Simulation summary

With r2SCAN+rVV10 with HSE06 band edges, we obtain for the SrO(100) [Fm-3m]/Ba₄As₂O(001) [I4/mmm] heterointerface a hole barrier from SrO into Ba₄As₂O of -2.28 eV and an electron barrier from Ba₄As₂O into SrO of 1.36 eV.

With r2SCAN with HSE06 band edges, we obtain for F on the S site (F_S) in orthorhombic AuBaSF (Cmme) a donor level (+/0) above Ev of 0.36 eV, a donor level (+/0) below Ec of 1.99 eV, an acceptor level (0/−) above Ev of 0.49 eV, an acceptor level (0/−) below Ec of 1.87 eV and a transition level (−/3−) above Ev of 2.00 eV.

With r2SCAN, we obtain for orthorhombic CoVB (Cmcm) a size of the Co NMR quadrupolar coupling CQ of 14.4 MHz, a highest ν_NQR(Co) of 2.93 MHz, a Vzz(B) of 0.08 ×10²¹ V/m², a quadrupole asymmetry parameter for boron of 0.10, a size of the B NMR quadrupolar coupling CQ of 0.076 MHz and a highest ν_NQR(B) of 0.038 MHz.

With MACE-MPA-0 (machine-learned potential), we obtain for tetragonal Co₄TiGe₆ (I-42m) a V/N of 14.5 A^3/atom.

With r2SCAN+rVV10, we obtain for trigonal ZnGeSe₂ (P3m1) a distance to the convex hull of 82 meV per atom, a cohesive energy of 3.24 eV atom⁻¹ and a density of 5.31 g/cm³.

Calculations on monoclinic Au₂CuF₈ (P2₁/c) (300 K) with r2SCAN yield a cutoff frequency for 50% of the phonon heat transport in 100 nm grains of 41 cm-1 and a cutoff frequency for 90% of the phonon heat transport in 100 nm grains of 122 cm-1.

Calculations on tetragonal Ru₂La₂GeSi (P4mm) with r2SCAN yield a C11 of 178 GPa, a C12 of 73.0 GPa, a C13 of 37.6 GPa, a C33 of 72.8 GPa, a C44 of 20.3 GPa and a C66 of 94.6 GPa.

Calculations on rhombohedral Pb₂Si₆C₇Ge (R3m) with r2SCAN yield a density of 5.769 g/cm³, a mean nearest-neighbor separation of 1.970 Å, a lattice constant a of 3.317 Å, a c of 67.05 Å and a Pb-site bond length averaged over the 4 nearest neighbours of 2.186 Å.